First-principles data

monoclinic RbAu2In2 (space group C2/m, no. 12) by r²SCAN => electronic density of states N(EF) with SO coupling 0.33 per eV per atom
tetragonal ScPt7Ge2 (space group I4/mmm, no. 139) by r²SCAN => electronic density of states N(EF) with SO coupling 0.26 per eV per atom
monoclinic U2Os3Si5 (space group C2/c, no. 15) by r²SCAN => electronic density of states N(EF) with SO coupling 0.77 per eV per atom
Ti2Ir (space group Cmcm) by r²SCAN => electronic density of states N(EF) with SO coupling 0.61 per eV per atom, E_coh with spin-orbit coupling 5.99 eV per atom
tetragonal LaPt2Si3 (space group I4/mmm, no. 139) by r²SCAN => electronic density of states N(EF) with SO coupling 0.59 per eV per atom, E_coh with spin-orbit coupling 5.58 eV per atom
rhombohedral Hf3Zr3NbN8 (space group R-3m, no. 166) by r²SCAN => electronic density of states N(EF) with SO coupling 0.27 per eV per atom, E_coh with spin-orbit coupling 7.08 eV per atom
tetragonal Ni2Rh4Sn2B (space group I4/mmm, no. 139) by r²SCAN => electronic density of states N(EF) with SO coupling 0.55 per eV per atom
W5Rh6Pt (space group Immm) by r²SCAN => electronic density of states N(EF) with SO coupling 0.53 per eV per atom, E_coh with spin-orbit coupling 6.39 eV per atom
orthorhombic Sc5Zr5Bi6 (space group Amm2, no. 38) by r²SCAN => electronic density of states N(EF) with SO coupling 0.55 per eV per atom
Sc4AgAu2Ga (space group R-3m) by r²SCAN => electronic density of states N(EF) with SO coupling 0.63 per eV per atom
KLiTiTe3 (space group P21/m) by r2SCAN+rVV10 => electronic density of states N(EF) with SO coupling 0.06 per eV per atom
Mg2Au6Sn (space group C2/m) by r²SCAN => electronic density of states N(EF) with SO coupling 0.28 per eV per atom